DFT results

Calculations on fluorine on the sulfur site in AgZn$_{3}$GaS$_{5}$ [P1, No. 1] (site 1a: 0.1 0.13 0.4) with r2SCAN with HSE06 band edges yield an emission width at 300 K (hole capture at charge -1) of 0.44 eV.
With r2SCAN+rVV10, we obtain for K$_{2}$PbPuS$_{4}$ [P2/m, No. 10] a largest spin moment within a sphere of 4.09 μB.
With r2SCAN + SOC, we obtain for CuCr2Se4 [Fd-3m] an orbital moments (spins along a, Cu) of 0.014 μB, an orbital moments (spins along a, Cr) of -0.009 μB and an orbital moments (spins along a, Se) of 0.004 μB.
With DFT (r2SCAN), we obtain for Sc$_{6}$MgIr$_{5}$ [Immm, No. 71] an absorption of a small sphere in water (400 to 700 nm) of 20 μm²/μm³ and an absorption of a small sphere in water (700 to 1350 nm) of 3.9 μm²/μm³.
With SevenNet-0+D3(BJ) (machine-learned potential), we obtain for Bi$_{2}$OS$_{2}$ [C2/m, No. 12] a lowest optical phonon at the zone centre (negative if imaginary) of 41.83 cm⁻¹.
Calculations on Ba2BiInS5 [Cmc21] (at 300 K) with r2SCAN+rVV10 yield a median speed (heat carriers along the best direction) of 1.4 km/s and a median lifetime (heat carriers along the best direction) of 8.7 ps.
Calculations on rock-salt calcium telluride [Fm-3m, No. 225] with r2SCAN and r2SCAN+rVV10 yield a static dielectric constant of 11.2.
Calculations on A-site-ordered spinel CuInCr$_{4}$S$_{8}$ (300 K) with DFT (r2SCAN) yield a cubic forces at classical thermal displacements percent of harmonic of 17, a four phonon percent of heat carrying phonons scattering of 8 and a tunnelling percent of conductivity of 2.
With GAM, we obtain for Ga$_{3}$AsSb$_{2}$ [P3m1, No. 156] (at 8 GPa) a density of states within about 0.2 eV of the Fermi level of 0.023 states/eV per atom.
Calculations on Ti$_{4}$RhIr [C2/m, No. 12] with DFT (r2SCAN) yield a mean Bader charge (Rh) of -1.52 e and a mean Bader charge (Ir) of -1.90 e.
Calculations on Tl$_{3}$PaPu$_{3}$S$_{8}$ [R-3m, No. 166] with r2SCAN+rVV10 yield an electron density of states mass of 16 m_e, an effective density of conduction states at 300 K of 1.6e+21 per cm³, a distance to the next conduction band of its spin of 0.00 eV, a hole mass of 12 m_e, a hole density of states mass of 6.2 m_e and an effective density of valence states at 300 K of 3.9e+20 per cm³.
With DFT (PBEsol), we obtain for Ga$_{3}$In$_{2}$Bi$_{5}$ [I-4m2, No. 119] a volume of 34.2 Å³/atom.
With r2SCAN+rVV10, we obtain for BaSnS$_{2}$ [P2$_{1}$/c, No. 14] a shear modulus of 17.1 GPa, a Young's modulus of 43.9 GPa, a Poisson ratio of 0.28, a density of 4.62 g/cm³, a hydrostatic bulk modulus of 31.3 GPa and a universal anisotropy index of 1.2. In experiments on BaSnS2 (P21/c), the density is 4.65 g/cm³ (monoclinic, calculated from X-ray cell).
With DFT (PBEsol), we obtain for PbZn$_{3}$S$_{4}$ [R3m, No. 160] (fixed PbZn$_{3}$Se$_{4}$ cell) an electron effective mass of 0.82 m_e.
Calculations on TiP-type HfAs [P6$_{3}$/mmc, No. 194] with DFT (r2SCAN) yield a density of 10.68 g/cm³, an energy above competing phases of -194 meV/atom, a cohesive energy of 5.81 eV/atom and a states at Fermi level of 0.29 per eV per atom.
Calculations on Sr$_{2}$Eu$_{2}$SnF$_{10}$ [I4/mmm, No. 139] with DFT (r2SCAN) yield a site moments (Eu) of 6.74 μB.